YBi2PuO8 (space group C2/m) | r2SCAN shifted to the HSE06 gap | refractive index n (λ → ∞) 2.30 | high-frequency relative permittivity 5.30 | real part of the complex refractive index at 589 nm 2.67 | zero-frequency electronic birefringence Δn(0) 0.216 | 589 nm birefringence 0.517 | direct absorption edge (α = 1 μm⁻¹) 2.15 eV
Ca$_6$N$_3$HBr$_2$ (space group P$\bar{3}$m1) | r²SCAN | ratio of bulk modulus to shear modulus 1.45 | longitudinal sound velocity 5.88 km/s | sound velocity v$_T$ (shear mode) 3.52 km/s | average sound velocity 3.90 km/s | θ$_D$ 436 K | glass limit of κ$_{lat}$ 1.0 W m-1 K-1
Y$_8$SbP$_3$Te$_4$ (space group R$\bar{3}$m) | r2SCAN+rVV10 | reflectivity at 450 nm 29 % | reflectivity at 550 nm 28 % | reflectivity at 633 nm 27 % | reflectivity at 650 nm 26 %
La2B8O15 (space group P2/c), at 600 K | r²SCAN | ω at 50% κ$_{ph}$ accumulation 118 cm-1 | ω at 90% κ$_{ph}$ accumulation 643 cm-1
RbAuUTe$_3$ (space group Cmcm) | r2SCAN+rVV10 shifted to the HSE06 gap | refractive index n (λ → ∞) 2.83 | high-frequency relative permittivity 8.00 | real part of the complex refractive index at 589 nm 3.31 | zero-frequency electronic birefringence Δn(0) 0.413 | 589 nm birefringence 0.589 | direct absorption edge (α = 1 μm⁻¹) 1.60 eV
HfPtNi2 (space group P4/mmm), on the lattice of HfPtPd2 | PBEsol+DMFT | largest persistent d-electron local moment in the paramagnet 0.036 Bohr magnetons | largest equal-time local magnetic moment of any d shell 1.026 Bohr magnetons | mass enhancement m*/m 1.241
amorphous Si$_{0.472}$N$_{0.528}$:H (6.2 at.% H, ρ = 2.8 g/cm³) | r2SCAN+rVV10 (remark: a learned potential made the glass) | high-frequency dielectric constant ε$_∞$ 5.03 | static relative permittivity 9.74
Ag$_2$Zr(SeO$_3$)$_2$F$_2$ (space group Cmce), Zr antisite on the Ag site, crystallographic site 8d, x/a = 0.22, y/b = 0, z/c = 0 | r2SCAN with HSE06 band edges (remark: further charges may be stable) | number of unpaired electrons in the +3 charge state 0.00 | number of unpaired electrons in the +2 charge state 1 | number of unpaired electrons in the +1 charge state 0.00
Pb$_{0.491}$Ca$_{0.509}$S (space group Fm$\bar{3}$m), random solid solution | HSE06 | computed E$_g$ (with SOC) 1.90 eV
ordered FeSe$_{0.5}$S$_{0.5}$ (space group P4mm) | r2SCAN+rVV10 | highest lattice vibrational frequency 354 cm-1 | frequency of the highest longitudinal optical (LO) mode at the Γ point 354 cm-1 | mean vibrational frequency 201 cm-1 | Θ$_D$ from the first moment of the phonon DOS 387 K | max. phononic bandgap width 17 cm-1 | zero-point energy correction 37.5 meV atom⁻¹
Y2ZrN3 (space group P-3m1) | r²SCAN | shear elastic modulus 147 GPa | E 354 GPa
K$_2$(OH)Br (space group P2$_1$/m), O monovacancy, under the most favorable growth conditions for the defect | r2SCAN with HSE06 band edges (remark: further charges may be stable) | formation energy ΔE$_f$ with the Fermi level at the center of the bandgap 0.35 eV
KMgAuSe2 (space group P2/c) | PBEsol (remark: without LO-TO splitting) | highest optical phonon frequency at Γ 306 cm-1
CoIr$_3$ (space group Pmm2) | r²SCAN | reflectivity at 450 nm 68 % | reflectivity at 550 nm 69 % | reflectivity at 633 nm 70 % | reflectivity at 650 nm 70 %
amorphous Al50Si38Zr12 oxide | r2SCAN+rVV10 (remark: a learned potential made the glass; this method failed its lab check; its conductivities tend to be low) | diffuson thermal conductivity (Allen-Feldman) at 300 K 0.978 W m-1 K-1 | thermal diffusivity (300 K) 0.468 mm²/s
B1 scandium arsenide | r2SCAN+SOC (remark: The undoped crystal's own electrons and holes change the coefficient by 10 μV/K or more up to 10²¹ per cm³ at 300 K, up to 10²¹ at 600 K and up to 10²¹ at 900 K, and the second set's often at heavier doping and lower temperature too. Those values, of which some even have their sign reversed, hang on the overlap, and on giving electrons and holes the same relaxation time. r2SCAN can close a real gap. HSE06 gives these bands no gap) | intrinsic charge-carrier density (n$_i$, 300 K) 6.6e+20 cm^-3 | intrinsic charge-carrier density (n$_i$, 600 K) 6.8e+20 cm^-3 | intrinsic charge-carrier density (n$_i$, 900 K) 7.1e+20 cm^-3
Rh10SnPb (space group C2/m) | r²SCAN | lowest optical phonon frequency at Γ (imaginary shown as negative) 73.53 cm-1
Ti$_{2.25}$Fe$_{0.75}$AlC (space group Pm$\bar{3}$m), random solid solution | r²SCAN | heat of mixing 36.9 meV atom⁻¹ | interaction parameter Ω 0.328 eV per shared site | theoretical density 4.55 g/cm3 | volume expansion relative to Vegard's rule 1.4 %
LiSb$_3$O$_4$F$_2$ (space group Amm2) | r2SCAN+D4 (remark: doubtful) | hole conductivity effective mass (directional harmonic mean) 2.195 m_0
KCeSiS4 (space group P21) | r2SCAN+rVV10 and HSE06 (remark: signs depend on the cell's orientation) | e$_{14}$ component of the piezoelectric stress tensor -0.02 C m⁻² | e$_{16}$ component of the piezoelectric stress tensor -0.06 C m⁻² | e$_{21}$ component of the piezoelectric stress tensor 0.30 C m⁻² | e$_{22}$ component of the piezoelectric stress tensor 0.91 C m⁻² | e$_{23}$ component of the piezoelectric stress tensor -0.07 C m⁻² | e$_{25}$ component of the piezoelectric stress tensor -0.02 C m⁻²
Li$_2$PbSnS$_2$Se$_2$ (space group P2) | PET-OMat-S (machine-learned potential) (remark: doubtful: it relaxed to a cell whose proportions differ from the given one's by over 8%) | heat of formation -0.8 eV atom⁻¹
Sr2NiSn6 (space group P-3m1) | r²SCAN | heat of formation -0.4 eV atom⁻¹
BaSnO$_3$ (barium stannate) (space group P2$_1$/c) | r²SCAN | ∂E$_g$/∂p 48.4 meV/GPa | computed band gap volume deformation potential -5.10 eV | computed direct-gap volume deformation potential a$_V$ -5.10 eV | incompressibility K 105 GPa [lab value: BaSnO3 (cubic, Pm-3m): bulk modulus 146 GPa (ceramic)]
Fe3GaSi2 (space group P212121), double counting: fixed, bands: pbesol, kelvin: 600 | PBEsol+DMFT at 600 K with a fixed double counting | proportion of states on the magnetic ions at the poorer edge of the DMFT band gap, defined as 0 if the gap is absent or set by a broad band 0.00 % | mean long-time local moment on iron in dynamical mean-field theory 0.60 Bohr magnetons